Simulation summary

| formula | symmetry | method | remark | result |
|---|---|---|---|---|
| ordered HgSe0.625Te0.375 | P3m1 | DFT (PBEsol) | metallic, and in good metals electrons carry most of the heat; the lattice part leaves out scattering by electrons, so may be too high | lowest optical phonon at the zone centre (negative if imaginary) 11.94 cm⁻¹; mean lattice thermal conductivity at 300 K 0.588 W/(m K); lattice thermal conductivity across the c axis at 300 K 0.526 W/(m K); lattice thermal conductivity along the c axis at 300 K 0.712 W/(m K); mean lattice thermal conductivity at 300 K with a single isotope of each element 0.589 W/(m K) |
| MnBO3 | R-3 | r²SCAN+U | - | effective density of valence states at 300 K 9.6e+19 per cm³; distance to the next valence band of its spin 0.03 eV; distance to the valence top of the other spin 1.50 eV |
| Ca8Si11 | Imm2 | HSE06 hybrid DFT | - | computed band gap 0.00 eV |
| La4RhIr2 | C2/m | r2SCAN meta-GGA | - | electrons per atom (filled shells, Ir 5d) 8.0; band centre from the Fermi level (filled shells, Ir 5d) -2.70 eV |